Task: estimate the r2SCAN+D4 result for Sb2Te3 [C2/m].
Answer: formation energy -0.09 eV/atom
As measured, Sb2Te3 (rhombohedral, R-3m) has a formation enthalpy of -56.5 kJ/mol (298 K).